Task: estimate the r²SCAN result for titanium tin carbide (Ti$_{3}$SnC$_{4}$) (No. 221).
Answer: magnetic moment 0.00 μB/formula unit

Q: What does r2SCAN+U give for Ce2U5O13 (C2) (remark: the magnetic order is undecided)?
A: The magnetic moment is 12.0 μB/formula unit.

Task: estimate the r²SCAN result for Ni9Ir2Zn (P-3m1).
Answer: magnetic moment 8.3 μB/formula unit

Q: What does r2SCAN+rVV10 give for LaPuO$_{2}$Br$_{2}$ (No. 99)?
A: The magnetic moment is 5.00 μB/formula unit.

Q: What does LDA+SOC give for scandium vanadium aluminum nitride (Sc$_{2}$VAlN) (No. 123) (remark: another spin order may be lower)?
A: The magnetic moment is 0.64 μB/formula unit.

Q: What does BEEF-vdW give for Ir$_{2}$CoZn intermetallic (No. 99) (remark: another spin order may be lower)?
A: The magnetic moment is 1.08 μB/formula unit.

Task: estimate the r²SCAN result for Rh$_{3}$NiGa$_{2}$ intermetallic (No. 164) (remark: doubtful: two programs disagree under PBEsol).
Answer: magnetic moment 1.81 μB/formula unit

Q: What does optB86b-vdW give for technetium fluoride (TcF$_{4}$) (No. 139)?
A: The magnetic moment is 0.00 μB/formula unit.

Task: estimate the r²SCAN result for InGaAl₂N₄ (indium gallium aluminum nitride) (I4̄2m).
Answer: magnetic moment 0.00 μB/formula unit

Q: What does r2SCANh give for copper magnesium zirconium oxide (Cu$_{2}$MgZrO$_{4}$) (No. 12)?
A: The magnetic moment is 0.00 μB/formula unit.

Task: estimate the r²SCAN result for copper magnesium indium selenide (CuMg$_{2}$InSe$_{4}$) (No. 121).
Answer: magnetic moment 0.00 μB/formula unit

Q: What does r²SCAN give for V2TcSi (Ama2)?
A: The magnetic moment is 0.00 μB/formula unit.

Q: What does revTPSS give for iron germanide (Fe$_{5}$Ge) (No. 164)?
A: The magnetic moment is 11.70 μB/formula unit.

Task: estimate the r²SCAN result for ThAuIn (P-62m).
Answer: magnetic moment 0.00 μB/formula unit

Task: estimate the r²SCAN result for CrS (Fm-3m).
Answer: magnetic moment 0.00 μB/formula unit

Q: What does r2SCAN+rVV10 give for LiPaI4 (C2/m)?
A: The magnetic moment is 2.00 μB/formula unit.

Q: What does r²SCAN give for Li$_{3}$OF (No. 166)?
A: The magnetic moment is 0.00 μB/formula unit.

Q: What does r2SCAN+rVV10 give for double perovskite Ba2NiMoO6 (Fm-3m)?
A: The magnetic moment is 0.00 μB/formula unit.

Task: estimate the r2SCAN+rVV10 result for bismuth iron oxide (BiFeO$_{3}$) (No. 160).
Answer: magnetic moment 0.00 μB/formula unit

Q: What does PBE give for CaYb2WO6 (P21/c)?
A: The magnetic moment is 0.00 μB/formula unit.

Q: What does r²SCAN give for rubidium sodium tin fluoride (RbNa$_{2}$SnF$_{8}$) (No. 10)?
A: The magnetic moment is 0.00 μB/formula unit.

Task: estimate the r²SCAN result for sodium copper sulfide (Na$_{4}$Cu$_{2}$S$_{3}$) (No. 8).
Answer: magnetic moment 0.00 μB/formula unit

Task: estimate the r2SCAN+rVV10 result for Hg$_{2}$Al$_{4}$GeSiAs$_{8}$ (No. 6).
Answer: magnetic moment 0.00 μB/formula unit

Task: estimate the revTPSS result for barium strontium iridium oxide (Ba$_{2}$SrIrO$_{6}$) (No. 12) (remark: other calculations of this phase find no net moment).
Answer: magnetic moment 3.00 μB/formula unit